DFT results

crystal; symmetry; case; theory; result
Y2RhGa; P21/m; -; r²SCAN; states at the Fermi level 0.87 per eV per atom
Er3CuSnS7; P63, No. 173; -; r²SCAN; "largest longitudinal e 0.73 C/m²; largest longitudinal d 12.6 pC/N; largest shear d 14.1 pC/N; size of hydrostatic d 4.7 pC/N; largest longitudinal g 89.5 mV m/N; largest thickness coupling k2 4.4 %"
Mn5Si3; Cmmm, No. 65; -; r²SCAN; net magnetic moment 0.00 μB per atom
Ca5Pt3; I4/mcm, No. 140; -; r²SCAN; "colour CIELAB (L*) 76; colour CIELAB (a*) 3; colour CIELAB (b*) 8; colour CIELAB (C*) 8"
Na3LaNp2Te6; C2/m; -; HSE; theoretical least direct gap 1.89 eV
TlHgRuCl6; C2, No. 5; -; HSE; theoretical band gap 1.62 eV
P6/mmm MgB2(10-10) on F-43m BAs(110); -; -; r2SCAN+rVV10; "shortest distance across 1.66 Å; interface dipole -0.45 eV"
Ba2Ag2TeSF2; P4mm, No. 99; -; r2SCAN + SOC; undoped conductivity over relaxation time (900 K) 0.00018 ×10¹⁸ per Ω m s
VRuCoSi3; Pmm2, No. 25; -; HSE; density of states within about 0.2 eV of the Fermi level 0.279 states/eV per atom
MnScIrO6; P-31c; -; r2SCAN+U; "rms displacement at 298 K (Mn, c) 0.059 Å; rms displacement at 298 K (Mn, perpendicular to c) 0.059 Å; rms displacement at 298 K (Sc, c) 0.089 Å; rms displacement at 298 K (Sc, perpendicular to c) 0.065 Å; rms displacement at 298 K (Ir, c) 0.054 Å; rms displacement at 298 K (Ir, perpendicular to c) 0.051 Å"
HgIn4P4S; R3m, No. 160; C_{P} defect, site 3a at 0 0 0.25, in the growth that favours it most; r2SCAN+rVV10 with HSE06 band edges; "formation energy with Fermi level at valence band top (charge +1) 3.79 eV; formation energy with Fermi level at valence band top (charge 0) 3.57 eV; formation energy with Fermi level at valence band top (charge -1) 3.60 eV"
Mg2In2SeS4; P-3m1, No. 164; -; TASK; theoretical excess of the least direct gap over the band gap in TASK 0.00 eV
SrLa3Mn3CrO12; R3, No. 146; -; r2SCAN+U; "electron mass (in the ab plane) 1.0 m_e; electron mass (along c) 1.2 m_e"
Ba3Mo2O7; I4/mmm, No. 139; -; r2SCAN+U, with HSE06's ε∞; highest vibration at Γ, with the longitudinal shift 653 cm⁻¹
CuNi3; Fmmm; -; r²SCAN; volume 10.7 Å³ per atom
RbTl(SeH)2; I4/m, No. 87; -; r2SCAN+rVV10; volume 23.2 Å³ per atom